Computed values

* In4Se5S (Cm, no. 8), +1.2% [010] uniaxial strain: r2SCANh calculated energy gap 1.32 eV
* Pu2SeCl2 (R-3m): r2SCAN+rVV10 calculated energy gap 0.00 eV